Calculated properties

When CaAu4Ga2Al (R-3m) is calculated with r2SCAN, the quadrupole coupling size (Ga) is 44.3 MHz, the highest NQR line (Ga) is 22.2 MHz, the field gradient Vzz (Al) is 0.82 ×10²¹ V/m², the field gradient's asymmetry (Al) is 0.00, the quadrupole coupling size (Al) is 2.91 MHz and the highest NQR line (Al) is 0.872 MHz. We ran r²SCAN+U on Ra2NiNpO6 (Fm-3m) and found that its highest NQR line (O) is 0.897 MHz. We ran r²SCAN+U on Ba2Co(AsO4)2 (P-1) and found that its elastic constant (C11) is 106 GPa, its elastic constant (C12) is 40.2 GPa, its elastic constant (C13) is 32.8 GPa, its elastic constant (C22) is 87.9 GPa, its elastic constant (C23) is 44.7 GPa and its elastic constant (C33) is 128 GPa. When ZrV2Se4 (Cm) (at 600 K) is calculated with r2SCAN, the frequency below which heat is carried (50%) is 54 cm-1 and the frequency below which heat is carried (90%) is 121 cm-1. We ran r2SCAN on ScMgRu (Cmcm) and found that its absorption of a small sphere in water (400 to 700 nm) is 14 μm²/μm³ and its absorption of a small sphere in water (700 to 1350 nm) is 6.0 μm²/μm³. We ran PBEsol on ordered Cs0.5Rb0.5HCl2 (I422) (at a pressure of 1 GPa) and found that its mean electron effective mass is 0.42 m_e. When La2ScIr4Sb3 (P-4m2) is calculated with r2SCAN, the resistivity times mean free path along worst axis is 29.4 ×10⁻¹⁶ Ω m². We ran r²SCAN + spin-orbit coupling on n-type carriers in TmMgGa (P-62m) (remark: The undoped crystal's own electrons and holes change the coefficient by 10 μV/K or more up to 10²¹ per cm³ at 300 K, up to 10²¹ at 600 K and up to 10²¹ at 900 K, and the second set's often at heavier doping and lower temperature too. Those values hang on the overlap, and on giving electrons and holes the same relaxation time. r2SCAN can close a real gap. In the DFT code and without spin-orbit coupling, HSE06 gives these bands no gap) and found that its highest power factor over relaxation time (300 K) is 4.6 ×10¹⁰ W/(m K² s), its highest power factor over relaxation time (600 K) is 17 ×10¹⁰ W/(m K² s) and its highest power factor over relaxation time (900 K) is 28 ×10¹⁰ W/(m K² s). We ran r2SCAN on Zr6Rh5Ir (Immm) and found that its permittivity at 633 nm (ε1) is -3.3 and its permittivity at 633 nm (ε2) is 11. We ran r2SCAN on LiB6O9F (Pna21) and found that its bulk modulus is 33 GPa. We ran r2SCAN on V5RhIr4 (P4/mmm) and found that its absorption of a small sphere in water (400 to 700 nm) is 7.6 μm²/μm³ and its absorption of a small sphere in water (700 to 1350 nm) is 4.0 μm²/μm³. When Ca2AlSbO6 (P21/c) is calculated with r2SCAN, the energy above hull is 0.0 meV/atom, the cohesive energy is 5.53 eV/atom, the density is 4.90 g/cm³ and the formation energy with spin-orbit coupling is -2.794 eV/atom. When Co3O2F4 (P-1) is calculated with HSE06, the sizes of the largest moments within atomic spheres (O) is 0.32 μB and the sizes of the largest moments within atomic spheres (F) is 0.11 μB. When La6Cu2Sn7 (C2/m) is calculated with r2SCAN, the elastic constant (C11) is 88.1 GPa, the elastic constant (C12) is 41.4 GPa, the elastic constant (C13) is 46.0 GPa, the elastic constant (C22) is 90.2 GPa, the elastic constant (C23) is 53.9 GPa and the elastic constant (C33) is 101 GPa. When ordered Hf2Zr0.5Ti0.5N2O3 (Cm) (at a pressure of 2 GPa) is calculated with GLLB-SC, the calculated smallest direct gap is 4.005 eV. When alluaudite-type NaCdIn2(PO4)3 is calculated with r2SCAN, the hole mass (at 12° from a) is 5.2 m_e, the hole mass (along b) is 7.7 m_e and the hole mass (at 12° from the normal to the ab plane) is 26 m_e. We ran r2SCAN on Sc3IrC4 (C2/m) and found that its shear modulus is 132 GPa, its Young's modulus is 325 GPa, its Poisson ratio is 0.23, its density is 6.71 g/cm³, its hydrostatic bulk modulus is 199 GPa and its universal anisotropy index is 0.09. When Ta5W4Zn (P4/mmm) is calculated with r2SCAN, the volume is 16.6 Å³/atom. We ran HSE06 + spin-orbit coupling on n-type carriers in LiCaAlN2 (P21/c) and found that its Seebeck coefficient at 600 K (doping 1e+18 per cm³) is -657 μV/K, its Seebeck coefficient at 600 K (doping 1e+19 per cm³) is -459 μV/K, its Seebeck coefficient at 600 K (doping 1e+20 per cm³) is -264 μV/K and its Seebeck coefficient at 600 K (doping 1e+21 per cm³) is -94 μV/K. We ran r2SCAN on ZrNb2Mn3 (P4/mmm) and found that its nearest neighbours (Nb–Mn) is 2.66 Å and its nearest neighbours (Zr–Mn) is 2.98 Å. We ran HSE06 on Al on Si's site in Ca2GeSiN4 (I-4) and found that its transition level above valence band (0/-1) is 0.62 eV and its transition level below conduction band (0/-1) is 4.39 eV. We ran HSE06 on Cl incorporated on the O sublattice (Cl_O) in Sn3O4 (P42/mbc) (Wyckoff position 8g (0.33, 0.83, 0.25)) and found that its transition level above valence band (+1/-1) is 1.80 eV and its transition level below conduction band (+1/-1) is 0.56 eV. When glassy ZnO-Ga2O3-ZrO2 (molar ratio 65.5:17:17.5) is calculated with r²SCAN+rVV10 (remark: a learned potential made the glass), the density is 5.45 g/cm³. We ran r2SCAN on Tl4CdU3O12 (Im-3m) and found that its mean electron effective mass is 6.00 m_e. When HfMn3P2 (C2/m) is calculated with r2SCAN, the resistivity times mean free path along worst axis is 34.6 ×10⁻¹⁶ Ω m² and the spin polarisation of current is -7 %. When SrMnSi2O6 (C2/c) is calculated with r²SCAN+U, the elastic constant (C11) is 189 GPa, the elastic constant (C12) is 87.8 GPa, the elastic constant (C13) is 67.3 GPa, the elastic constant (C22) is 165 GPa, the elastic constant (C23) is 72.2 GPa and the elastic constant (C33) is 249 GPa. When EuBr2 (Fm-3m) is calculated with r2SCAN, the largest atomic moment is 6.94 μB, the magnetisation is 0.82 T and the lead of parallel spins over the best other order is 2 meV per magnetic atom. When BiRhO3 (R3c) (calculated at 600 K) is calculated with r2SCAN, the lattice thermal conductivity is 4.6 W/(m K), the isotopically pure lattice thermal conductivity is 4.6 W/(m K), the lattice thermal conductivity in 100 nm grains is 3.2 W/(m K), the lattice thermal diffusivity is 1.5 mm²/s, the isochoric heat capacity is 3.15 MJ/(m³ K) and the heat capacity weighted anharmonic linewidth percent of frequency is 4.3. We ran r²SCAN+rVV10 on a film of Au(001) on B-type pentoxide-type Nb2O5(110) and found that its spacing is 2.26 Å. When Mn2RhB2 (Cmmm) ([010]–[001] shear strain: +1.5%) is calculated with r2SCAN (remark: without LO-TO splitting), the highest zone-center phonon frequency is 788 cm-1. When Sc2Rh12P7 (P-6) is calculated with r2SCAN, the reflectance (450 nm) is 49 %, the reflectance (550 nm) is 49 %, the reflectance (633 nm) is 50 % and the reflectance (650 nm) is 50 %. When K2CdSiTe4 (Fmm2) (+2.25% biaxial strain in the (010) plane) is calculated with r²SCAN+rVV10, the calculated band gap is 0.93 eV.